Simulation summary

Mg2FeH6 (space group Fm-3m), at 20 GPa
functional: GGA-PBEsol
electron effective mass: 0.91 m₀

Tl2NpTe3 (space group C2/m)
functional: r²SCAN+rVV10
electron effective mass along a direction 15° from [10−1]: 7.4 m₀
electron effective mass along a direction 17° from [101]: 9.4 m₀
me*[010]: 9.7 m₀

Ni5PdPtFe (space group Pmmm), neutral platinum-on-palladium antisite, 32-atom cell, chemical potentials of the pure elements
functional: r²SCAN
formation energy E_f: -0.37 eV

Ti3O5(001) (space group C2/m)
functional: r²SCAN
surface energy: 0.89 J m⁻²

Al3ZnTi12 (space group P4/mmm)
functional: r²SCAN
mean Bader basin volume V_Bader of Ti: 14.6 Å^3
mean Bader basin volume V_Bader of Zn: 21.7 Å^3
mean Bader basin volume V_Bader of Al: 22.3 Å^3

C14 Co2Ta (space group P63/mmc), evaluated at temperature T = 300 K
functional: r²SCAN
remark: metallic, and in good metals electrons carry most of the heat; the lattice part leaves out scattering by electrons, so may be too high
κph: 8.1 W m-1 K-1
lattice thermal conductivity without isotope scattering: 8.1 W m-1 K-1
lattice thermal conductivity κL for 100 nm grains: 5.6 W m-1 K-1
lattice component of thermal diffusivity: 2.7 mm²/s
volumetric heat capacity at constant volume: 3.03 MJ/(m³ K)
heat-capacity-weighted anharmonic linewidth-to-frequency ratio in percent: 0.87

AlNiHf (space group P-62m)
functional: r²SCAN
⟨ε2^inter⟩ (800–2500 nm): 28

CdMg2S3 (space group Fdd2)
functional: r²SCAN
Fröhlich binding energy for holes: 95 meV
large-polaron binding energy for electrons: 38 meV

Al8AgCuAu6La4 (space group I-42m)
functional: HSEsol
remark: doubtful: it includes the strain energy of another functional's geometry
La2Au3AgAl4–La2Au3CuAl4 mixing energy (P-4m2 endmembers as reference): -2.892 meV atom⁻¹

Ni6Mo6C (space group Fd-3m)
functional: r²SCAN
root-mean-square displacement of Mo along one axis at 0 K: 0.034 Å
root-mean-square displacement of Ni along one axis at 0 K: 0.037 Å
root-mean-square displacement of C along one axis at 0 K: 0.053 Å

PdHfSc2 (space group P4/mmm)
functional: r²SCAN
hyperbolic window width: 0.00 eV
⟨ε2^inter⟩ (800–2500 nm): 43

CrNiO4 (space group Cmcm)
functional: r²SCAN+U
max. atomic-sphere spin moment ms: 1.67 μ_B
E(best non-AM order) − E(best AM order): -0.4 meV per magnetic atom